## potassium strontium titanium phosphide K4Sr2TiP4 (space group Cc, No. 9)
r2SCAN+rVV10 shifted to the HSE06 gap results
calculated onset above band gap: 0.14 eV
onset of direct absorption at 10 per μm: 2.49 eV
direct absorption at 589 nm: 0.00 per μm
efficiency of an ideal solar cell 0.5 μm thick by direct absorption: 16.3 %

## barium palladium fluoride BaPdF5 (space group C2/c, No. 15)
r2SCAN shifted to the HSE06 gap results
calculated onset above band gap: 0.06 eV
onset of direct absorption at 10 per μm: 3.00 eV
direct absorption at 589 nm: 0.00 per μm
efficiency of an ideal solar cell 0.5 μm thick by direct absorption: 4.5 %

## rubidium thulium plutonium sulfide Rb2Tm2PuS6 (space group C2/m, No. 12)
r2SCAN+rVV10 shifted to the HSE06 gap results
remark: 4f levels left out
calculated onset above band gap: 0.10 eV
onset of direct absorption at 10 per μm: 3.17 eV
direct absorption at 589 nm: 0.00 per μm
efficiency of an ideal solar cell 0.5 μm thick by direct absorption: 12.9 %

## CaGdCuTe3 (space group Cmcm)
r2SCAN+rVV10 shifted to the HSE06 gap results
calculated onset above band gap: 0.44 eV
onset of direct absorption at 10 per μm: 2.52 eV
direct absorption at 589 nm: 3.8 per μm
efficiency of an ideal solar cell 0.5 μm thick by direct absorption: 19.1 %

## sodium barium mercury fluoride Na2BaHgF8 (space group P2/m, No. 10)
r2SCAN shifted to the HSE06 gap results
calculated onset above band gap: 0.05 eV
onset of direct absorption at 10 per μm: 1.94 eV
direct absorption at 589 nm: 18 per μm
efficiency of an ideal solar cell 0.5 μm thick by direct absorption: 31.1 %

## NbHPo2 (space group R3m, No. 160)
r2SCAN+rVV10 shifted to the HSE06 gap results
calculated onset above band gap: 0.61 eV
onset of direct absorption at 10 per μm: 1.85 eV
direct absorption at 589 nm: 16 per μm
efficiency of an ideal solar cell 0.5 μm thick by direct absorption: 16.1 %

## RbPa2SbS8 (space group Cm, No. 8)
r2SCAN+rVV10 shifted to the HSE06 gap results
calculated onset above band gap: 0.03 eV
onset of direct absorption at 10 per μm: 1.97 eV
efficiency of an ideal solar cell 0.5 μm thick by direct absorption: 26.3 %

## barium indium antimonide BaIn2Sb4 (space group Pnma, No. 62)
r2SCAN+rVV10 shifted to the HSE06 gap results
calculated onset above band gap: 0.32 eV
onset of direct absorption at 10 per μm: 1.32 eV
direct absorption at 589 nm: 62 per μm
efficiency of an ideal solar cell 0.5 μm thick by direct absorption: 14.7 %

## Y2Ag3SbSe6 (space group C2/m)
r2SCAN shifted to the HSE06 gap results
calculated onset above band gap: 0.72 eV
onset of direct absorption at 10 per μm: 2.15 eV
direct absorption at 589 nm: 6.4 per μm
efficiency of an ideal solar cell 0.5 μm thick by direct absorption: 15.3 %

## K4Zn2GeSi (space group Amm2)
r2SCAN shifted to the HSE06 gap results
calculated onset above band gap: 0.37 eV
onset of direct absorption at 10 per μm: 2.02 eV
direct absorption at 589 nm: 18 per μm
efficiency of an ideal solar cell 0.5 μm thick by direct absorption: 17.3 %

## LaCeCu2O2Se2 (space group P4mm, No. 99)
r2SCAN shifted to the HSE06 gap results
calculated onset above band gap: 0.34 eV
onset of direct absorption at 10 per μm: 4.31 eV
direct absorption at 589 nm: 0.00 per μm
efficiency of an ideal solar cell 0.5 μm thick by direct absorption: 4.8 %

## Zn4Se3S (space group R3m, No. 160)
r2SCAN shifted to the HSE06 gap results
calculated onset above band gap: 0.06 eV
onset of direct absorption at 10 per μm: 3.86 eV
direct absorption at 589 nm: 0.00 per μm
efficiency of an ideal solar cell 0.5 μm thick by direct absorption: 11.3 %

## C9H13CuIN9S3 (space group P-1, No. 2)
r2SCAN+rVV10 shifted to the HSE06 gap results
calculated onset above band gap: 0.00 eV
onset of direct absorption at 10 per μm: 3.51 eV
direct absorption at 589 nm: 0.00 per μm
efficiency of an ideal solar cell 0.5 μm thick by direct absorption: 8.4 %

## Bi2IrSe4Cl (space group C2/m)
r2SCAN+rVV10 shifted to the HSE06 gap results
calculated onset above band gap: 0.27 eV
onset of direct absorption at 10 per μm: 1.83 eV
direct absorption at 589 nm: 21 per μm
efficiency of an ideal solar cell 0.5 μm thick by direct absorption: 26.0 %

## potassium scandium telluride K3ScTe3 (space group C2/m, No. 12)
r2SCAN+rVV10 shifted to the HSE06 gap results
calculated onset above band gap: 0.55 eV
onset of direct absorption at 10 per μm: 3.40 eV
direct absorption at 589 nm: 0.00 per μm
efficiency of an ideal solar cell 0.5 μm thick by direct absorption: 3.6 %

## Tl2TcBr4Cl2 (space group C2/m, No. 12)
r2SCAN+rVV10 shifted to the HSE06 gap results
calculated onset above band gap: 0.16 eV
onset of direct absorption at 10 per μm: 2.80 eV
direct absorption at 589 nm: 0.00 per μm
efficiency of an ideal solar cell 0.5 μm thick by direct absorption: 9.9 %